{"formula": "CsAuTe3", "sg": "C2/c", "xc": "r2SCAN+rVV10", "C46 [GPa]": 3.2}
{"formula": "Zn2NaRb3F9", "sg": "P-3m1", "xc": "DFT (r2SCAN)", "saturation magnetic polarisation J_s [T]": 0.054, "spin polarization P at the Fermi energy [%]": -100}
{"formula": "orthorhombic perovskite CrScO3", "xc": "r2SCAN+U+rVV10", "total magnetic moment per atom [μB per atom]": 0.00}
{"formula": "CuAu(101)/MgSiN2(100) (β-NaFeO2 structure)", "xc": "r2SCAN+rVV10", "remark": "this method failed its lab check", "W_sep [J/m²]": 1.58, "effective work of adhesion min(W_sep, 2γ_metal) [J/m²]": 1.58, "Young–Dupré contact angle [degrees]": 83}
{"formula": "Zn2Pd2Y", "sg": "I4/mmm", "xc": "DFT (r2SCAN)", "absorption cross section per unit volume of a small sphere in water from 400 to 700 nm [μm²/μm³]": 27, "absorption cross section per unit volume of a small sphere in water from 700 to 1350 nm [μm²/μm³]": 3.3}
{"formula": "MnRh2Sb", "sg": "I4/mmm", "case": "Mössbauer signal from 121Sb nuclei", "xc": "DFT (r2SCAN)", "Sb Mössbauer shift δ (w.r.t. InSb) [mm/s]": 3.23, "quadrupolar coupling constant at the Sb nucleus [mm/s]": 1.75, "electric field gradient (EFG) V_zz at antimony nuclei [×10²¹ V/m²]": -4.00, "asymmetry parameter η of the Sb EFG tensor": 0.00}
{"formula": "Cu2Al6O17B4", "sg": "Cm", "case": "temperature: 300 K", "xc": "DFT (r2SCAN)", "κ_lat [W/m·K]": 2.9, "lattice thermal conductivity without isotope scattering [W/m·K]": 2.9, "lattice thermal conductivity κ_L for 100 nm grains [W/m·K]": 2.1, "thermal diffusivity α (lattice only) [mm²/s]": 1.3, "isochoric heat capacity Cv [MJ/(m³ K)]": 2.29, "mode-heat-capacity-weighted average anharmonic linewidth as a percentage of frequency": 3.7}
{"formula": "PtPbH2F8", "sg": "C2/m", "xc": "r2SCAN+rVV10", "m*_DOS (electrons) [mₑ]": 3.5, "N_C (300 K) [cm⁻³]": 1.7e+20, "spacing of the two lowest CBs [eV]": 0.47, "valence-band hole effective mass [mₑ]": 1.6, "m_h* (DOS) [mₑ]": 5.4, "valence-band effective DOS at room temperature [cm⁻³]": 3.1e+20}
{"formula": "Ge3S4Te2", "sg": "P3m1", "xc": "rev-vdW-DF2", "average DOS within approximately ±0.2 eV of the Fermi level [states/eV per atom]": 0.452}
{"formula": "AlZn2AuBa", "sg": "I4mm", "xc": "DFT (r2SCAN)", "N(E_F) [per eV per atom]": 0.58}
{"formula": "U(BH4)4", "sg": "Cmcm", "case": "(100) surface, ending in 2 H over H, B, H (out of 3 H) and 2 H", "xc": "r2SCAN+rVV10", "energy of occupied surface states above the valence band maximum [eV]": 0.43, "direction-averaged surface stress (tensile positive) [N/m]": -0.1}
{"formula": "PtRh3", "sg": "I4/mmm", "xc": "DFT (r2SCAN)", "ρ_ab (phonon-limited, 300 K) [μΩ cm]": 6.130, "phonon-induced electrical resistivity in the c direction at room temperature [μΩ cm]": 6.837, "total EPC strength λ": 0.422, "electron mean free path at room temperature [nm]": 6.502}
{"formula": "dolomite CaMg(CO3)2", "sg": "R-3", "case": "(10-14) surface", "xc": "DFT (r2SCAN)", "surface ionization potential [eV]": 6.61}
{"formula": "Si6Ge5Sn", "sg": "P-4m2", "case": "neutral Sn on the Ge site (Sn(Ge)) (site 1 of 3), calculated in a cell of 24 atoms", "xc": "DFT (r2SCAN)", "mean outward displacement of first-shell atoms from the defect site [Å]": 0.124, "largest displacement magnitude among host-lattice atoms [Å]": 0.125}
{"formula": "cubic LiGa(100)/hexagonal MoTe2(0001)", "xc": "r2SCAN+rVV10", "shortest nearest-neighbor distance across the interface [Å]": 2.76, "interfacial dipole shift [eV]": -0.51}
{"formula": "AlWMoTi3", "sg": "I4/mmm", "xc": "PET-OMat-S (machine-learned potential)", "K_0 [GPa]": 141}